Calculated properties

[DFT-r2SCAN] SnTi2CaO6 in Amm2, orthorhombic: largest longitudinal e = 1.79 C/m², largest longitudinal d = 21.9 pC/N, largest shear d = 32.5 pC/N, size of hydrostatic d = 17.2 pC/N, largest longitudinal g = 160 mV m/N, largest thickness coupling k2 = 20.1 %
[DFT-r2SCAN] Te in P3_121, trigonal, +4.5% [0001]/[1-100] shear strain: energy relative to the unstrained cell = 5.710 meV/atom, shear stress = 1.145 GPa
[DFT-r2SCAN] MnV2Ge in Ama2, orthorhombic: field gradient Vzz (Mn) = 1.26 ×10²¹ V/m², field gradient's asymmetry (Mn) = 0.06, quadrupole coupling size (Mn) = 10.0 MHz, highest NQR line (Mn) = 3.01 MHz, field gradient Vzz (Ge) = 2.71 ×10²¹ V/m², field gradient's asymmetry (Ge) = 0.88
[r2SCAN+rVV10 with HSE06 band edges] I-42d CuAlTe2(110) on I-42d CdSnAs2(110) (remark: not checked against measurements): valence offset (film less substrate) = -0.20 eV, conduction offset (film less substrate) = 1.72 eV
[DFT-PBEsol] Sc2InYTe2 in P4mm, tetragonal: volume = 25.5 Å³/atom
[DFT-r2SCAN] Cr2W2CN3 in P-6m2, hexagonal, Mo-on-W substitution, 25% Mo-doped: lattice constant a = 2.790 Å, lattice constant c = 10.90 Å, mean distance from the doped site to its 6 nearest neighbours = 2.169 Å, change in volume per atom = -0.284 %
[DFT-r2SCAN] ThB2C2 in P4/mbm, tetragonal, (0 0 1) face: surface energy = 1.88 J/m2
[r2SCAN+rVV10] UICl2 in Cmcm: mean Bader basin volume (U) = 21.2 Å³, mean Bader basin volume (I) = 40.7 Å³, mean Bader basin volume (Cl) = 25.1 Å³
[DFT-r2SCAN] NbAlSrO5 in C2/c, monoclinic: shear modulus = 61.3 GPa, Young's modulus = 158 GPa, Poisson ratio = 0.29, density = 4.49 g/cm³, hydrostatic bulk modulus = 118 GPa, universal anisotropy index = 2.2
[TASK] GaLiF4 in Cmmm, orthorhombic: mean electron mass = 0.78 m_e
[optB88-vdW] Au2MgGeO4 in I-4, tetragonal: density of states within about 0.2 eV of the Fermi level = 0.413 states/eV per atom
[r2SCAN+rVV10] silver thiophosphate (100) on a tin selenide (010) (Cmcm) substrate: work of separation = 0.43 J/m², shortest distance across = 2.67 Å, interface dipole = 0.65 eV